1. BiSeBr [Pnma]: r²SCAN+D4 volume of the unit cell (12 atoms) 364.1 Å³
2. orthorhombic Rh2Sn intermetallic [Pnma]: MACE-MPA-0 (machine-learned potential) volume of the unit cell 192.4 Å³, number of formula units Z 4
3. tetragonal tin cadmium zinc selenide Sn2CdZnSe4 [I-42m]: PBEsol volume of the unit cell 487.7 Å³, number of formula units Z 2
4. cubic titanium germanide TiGe [Fm-3m]: r2SCAN volume of the unit cell (8 atoms) 138.6 Å³
5. rhombohedral LiGeTe2 [R-3m]: r²SCAN+rVV10 volume of the unit cell (hexagonal axes) 294.5 Å³, number of formula units Z 3
6. orthorhombic manganese aluminum boride MnAlB [Cmmm]: SG4 volume of the unit cell 129.7 Å³, number of atoms in the cell 12
7. CsLaBi2O7 [P4/mmm]: SevenNet-l3i5 (machine-learned potential) volume of the unit cell 199.6 Å³, number of atoms in the cell 11
8. tetragonal Be2GeS4 [I-42m]: r²SCAN+rVV10 volume of the unit cell (14 atoms) 243.0 Å³
9. Hf2Zr2Se4STe3 [Pm]: r²SCAN+D3(BJ) volume of the unit cell 329.5 Å³, number of atoms in the cell 12
10. rhombohedral iron fluoride FeF3 [R32]: r²SCAN+U volume of the unit cell (hexagonal axes, Z = 6) 322.1 Å³, volume per atom 13.42 Å³
11. monoclinic CsSbF4 [C2]: SevenNet-0 (machine-learned potential) volume of the unit cell 278.3 Å³, number of formula units Z 2, volume per atom 23.19 Å³
12. NaGd15Ti15PO48 [P1]: r²SCAN+U volume of the unit cell 941.6 Å³, number of atoms in the cell 80
13. orthorhombic PdCu2Au2 intermetallic [Cmc2_1]: r2SCAN volume of the unit cell 297.0 Å³, number of atoms in the cell 20
14. cubic Rb2OsSbO6 [Fm-3m]: r2SCAN volume of the unit cell (40 atoms) 509.2 Å³
15. orthorhombic cobalt carbide Co2C [Pnnm]: r2SCAN volume of the unit cell (6 atoms) 53.50 Å³
16. orthorhombic PbMgSSe [Pmm2]: PET-MAD-S 1.6 (machine-learned potential) volume of the unit cell (Z = 1) 104.6 Å³